Sr-In compound Sr3In11 (space group Immm, No. 71); DFT-r2SCAN; molar heat capacity at constant volume at 50 K: 217 J/(mol K); molar heat capacity at constant volume at 100 K: 304 J/(mol K); molar heat capacity at constant volume at 200 K: 337 J/(mol K); molar heat capacity at constant volume at 298 K: 343 J/(mol K); molar heat capacity at constant volume at 600 K: 347 J/(mol K); molar heat capacity at constant volume at 1000 K: 349 J/(mol K)
Gd-Pb compound Gd5Pb3 (space group P63/mcm, No. 193); DFT-r2SCAN; molar heat capacity at constant volume at 50 K: 127.2 J/(mol K); molar heat capacity at constant volume at 100 K: 176.0 J/(mol K); molar heat capacity at constant volume at 200 K: 192.8 J/(mol K); molar heat capacity at constant volume at 298 K: 196.8 J/(mol K); molar heat capacity at constant volume at 600 K: 199.2 J/(mol K); molar heat capacity at constant volume at 1000 K: 199.2 J/(mol K)
BiInTeO6 (space group P-31c, No. 163); DFT-r2SCAN; molar heat capacity at constant volume at 50 K: 36.9 J/(mol K); molar heat capacity at constant volume at 100 K: 77.4 J/(mol K); molar heat capacity at constant volume at 200 K: 138.6 J/(mol K); molar heat capacity at constant volume at 298 K: 173.7 J/(mol K); molar heat capacity at constant volume at 600 K: 208.8 J/(mol K); molar heat capacity at constant volume at 1000 K: 218.7 J/(mol K)
KScTeSe (space group R3m, No. 160); r²SCAN+rVV10; molar heat capacity at constant volume at 50 K: 38.0 J/(mol K); molar heat capacity at constant volume at 100 K: 72.8 J/(mol K); molar heat capacity at constant volume at 200 K: 91.6 J/(mol K); molar heat capacity at constant volume at 298 K: 96.0 J/(mol K); molar heat capacity at constant volume at 600 K: 98.8 J/(mol K); molar heat capacity at constant volume at 1000 K: 99.6 J/(mol K)